Calculated properties

r²SCAN gives pyrochlore Gd2Hf2O7 a total magnetic moment per atom of 0.0 μB/atom.
HSE06 with spin–orbit coupling predicts that electrons in ZnSiP in C2/m has a thermopower at 300 K for a doping level of 1e+18 cm⁻³ of -377 μV/K, a thermopower at 300 K for a doping level of 1e+19 cm⁻³ of -185 μV/K, a thermopower at 300 K for a doping level of 1e+20 cm⁻³ of -51 μV/K and a thermopower at 300 K for a doping level of 1e+21 cm⁻³ of -45 μV/K.
r²SCAN predicts that intermetallic Sc3PdZn8 in R3m has a reflectivity (450 nm) of 47 %, a reflectivity (550 nm) of 55 %, a reflectivity (633 nm) of 60 % and a reflectivity (650 nm) of 61 %.
r²SCAN gives TiS (titanium sulfide) in P-6m2 (absolute temperature 600 K) a percentage ratio of third-order to harmonic forces under classical thermal sampling of 19, a four-phonon percentage of the total scattering rate of heat-carrying phonons of 14 and a tunnelling contribution as a percentage of thermal conductivity of 0.00.
r²SCAN+U gives BeIn2O4 (beryllium indium oxide) in Pnma (NSP calculation) an E_form of -2.2 eV/atom.
r²SCAN gives CuZn2O3 (copper zinc oxide) in Cc (remark: the magnetic order is undecided) a max. atomic moment of 0.65 μB, a saturation magnetization of 0.17 T, a Fermi-level spin polarization magnitude of 100 % and a min(E_non-FM) − EFM of 1 meV per magnetic atom.
r²SCAN+U+rVV10 predicts that CsPb2VI8 (cesium lead vanadium iodide) in P-1 has a V 3d-band center vs. VBM (occupied states) of -1.73 eV, an I 5p PDOS per atom integrated over occupied states of 5.3 and an I 5p-band center vs. VBM (occupied states) of -1.60 eV.
HSE predicts that a V_O center in Nb2P4O15 in P2_1 (Wyckoff site 2a, x = 0.48, y = 0.77, z = 0.72) (remark: further charges may be stable) has a (2+/+) level relative to the valence band maximum of 3.38 eV, a (2+/+) level's depth below the conduction band minimum of 1.97 eV, a (+/0) level relative to the valence band maximum of 4.01 eV and a (+/0) level's depth below the conduction band minimum of 1.33 eV.
r²SCAN gives RbNa4Ag3F12 (rubidium sodium silver fluoride) in Im-3 an average on-site plus induced spin moment μs per Ag of 0.66 μB.
LDA predicts that V4N (vanadium nitride) in Pm-3m ((110) biaxial strain, ε = -1%) has a volume per atom of 11 Å^3/atom.
PBEsol+DMFT predicts that TaVCo10Cu4 in Cmmm has a highest long-lived on-site d-electron moment in the paramagnetic (PM) phase of 0.652 μB, a largest instantaneous d-electron local moment of 1.891 μB and a m*/m_band of 1.976.
r²SCAN+rVV10 with HSE06 band edges predicts that PbTe(111) (Fm-3m) on top of TlInSe2(100) (I4/mcm) has a valence band discontinuity ΔEv (positive if higher in the film) of 1.34 eV and a conduction band discontinuity ΔEc (positive if higher in the film) of 0.775 eV.